Simulation summary

monoclinic ordered BaGa₂Se₁.₅S₀.₅Te₂ (space group Pm, #6) by PBE0 (remark: doubtful: it includes the strain energy of another functional's geometry) -> energy of mixing from BaGa2Se2Te2 and BaGa2S2Te2 in the Cccm structure 0.053 meV/atom